1. amorphous InGaZnO4, Ag on In's site: HSE06 (remark: this method missed its lab check; a learned potential made the glass) standard deviation over sites of the vertical level above valence band (charge +1 to 0) 0.46 eV, standard deviation over sites of the vertical level above valence band (charge -1 to 0) 0.33 eV, standard deviation over sites of the vertical level above valence band (charge -2 to -1) 0.13 eV